Calculated properties

rhombohedral YBr3 [R-3] | r²SCAN+rVV10 | hole mass (in the ab plane): 3.6 m_e | hole mass (along c): 0.67 m_e